Computed values

MACE-MPA-0 (machine-learned potential) gives LaNiGaSi [Cmcm] a conventional cell volume of 306.2 Å³ and a number of formula units Z of 4.
r2SCANh gives strontium niobium oxynitride [Pmc2$_{1}$] a conventional cell volume (20 atoms) of 266.0 Å³.
HSE06 gives Sc3Au2Zn4 [C2/m] a conventional cell volume (Z = 2) of 322.4 Å³.
HSE06+D3 predicts that HfBr$_{2}$Cl [Amm2] has a conventional cell volume of 498.2 Å³ and a number of formula units Z of 4.
GFN1-xTB (tight binding) predicts that Pb$_{3}$SnSe$_{4}$ [C2/m] has a conventional cell volume (Z = 2) of 399.6 Å³.
PBEsol gives AlBN2 [R3m] a conventional cell volume (hexagonal axes, 24 atoms) of 195.7 Å³.
HSE12s gives CaLaMg$_{4}$Cu$_{4}$ [P$\bar{1}$] a conventional cell volume of 222.9 Å³, a number of atoms in the cell of 10 and a volume per atom of 22.29 Å³.
r2SCANh gives B1 tantalum carbide a conventional cell volume (Z = 4) of 88.32 Å³.
PBE gives Hf3O8 [Cmmm] a conventional cell volume of 307.4 Å³, a number of atoms in the cell of 22 and a volume per atom of 13.97 Å³.
r2SCAN predicts that Ti3Ru2RhAs3 [Amm2] has a conventional cell volume (18 atoms) of 269.1 Å³ and a volume per atom of 14.95 Å³.
rVV10 predicts that Cu$_{3}$Al$_{2}$InSe$_{6}$ [C2] has a conventional cell volume of 544.3 Å³ and a number of atoms in the cell of 24.
PBE0 gives Ba$_{3}$CaO$_{4}$ [Amm2] a conventional cell volume (16 atoms) of 319.5 Å³ and a volume per atom of 19.97 Å³.
r2SCAN predicts that Sr$_{3}$Ag$_{2}$In [P4/mmm] has a conventional cell volume (6 atoms) of 185.0 Å³.
PET-OMAD-S (machine-learned potential) predicts that BaSrHgP2 [P3m1] has a conventional cell volume (5 atoms) of 139.8 Å³ and a volume per atom of 27.95 Å³.
PBEsol gives Ta$_{2}$TiC$_{3}$ [P4/nmm] a conventional cell volume (12 atoms) of 127.6 Å³.
r2SCAN predicts that In3AlBi4 [P-43m] has a conventional cell volume of 295.0 Å³ and a number of formula units Z of 1.
r2SCAN+rVV10 gives LiMg$_{3}$S$_{2}$Br$_{3}$ [P3m1] a conventional cell volume (9 atoms) of 195.2 Å³.
mBEEF predicts that Ti2HfNi [P4/mmm] has a conventional cell volume of 64.12 Å³ and a number of formula units Z of 1.
r2SCAN gives La$_{2}$TeS$_{2}$ [P$\bar{3}$m1] a conventional cell volume (5 atoms) of 152.7 Å³ and a volume per atom of 30.54 Å³.
SG4 predicts that Ba$_{3}$Sn$_{5}$ [Cmcm] has a conventional cell volume of 1068 Å³ and a number of formula units Z of 4.
r2SCAN gives TiTc$_{2}$Bi [Fm$\bar{3}$m] a conventional cell volume of 263.8 Å³ and a number of atoms in the cell of 16.
HISS gives scandium dioxide [C2/m] a conventional cell volume (Z = 4) of 124.9 Å³.
r2SCAN+rVV10 predicts that RbKAgCl3 [P21/m] has a conventional cell volume of 371.5 Å³ and a number of atoms in the cell of 12.
HSE06 predicts that ZrGaAl [Pmma] has a conventional cell volume (Z = 2) of 106.3 Å³.
r2SCAN+rVV10 predicts that C12H9Cl2N5OZn2 [C2/c] has a conventional cell volume (124 atoms) of 1412 Å³.
r2SCAN predicts that Sc$_{2}$YAl$_{3}$N$_{6}$ [P3m1] has a conventional cell volume (12 atoms) of 124.0 Å³.
r2SCAN predicts that BiTa3Sb12O32 [P1] has a conventional cell volume (48 atoms) of 646.1 Å³.
SevenNet-l3i5 (machine-learned potential) predicts that ZrNbSe$_{2}$Te$_{2}$ [P2/m] has a conventional cell volume of 170.1 Å³ and a number of formula units Z of 1.
MS-B86bl gives Y$_{2}$GaAl [Fm$\bar{3}$m] a conventional cell volume of 373.9 Å³ and a number of atoms in the cell of 16.
PBE predicts that YInO3 [R3c] has a conventional cell volume (hexagonal axes) of 418.5 Å³ and a number of formula units Z of 6.
PET-MAD-S 1.6 (machine-learned potential) gives silver aluminum sulfide [P3m1] a conventional cell volume (Z = 1) of 73.57 Å³ and a volume per atom of 18.39 Å³.
PBEsol predicts that NaOsF6 [R-3m] has a conventional cell volume (hexagonal axes) of 335.8 Å³ and a number of atoms in the cell of 24.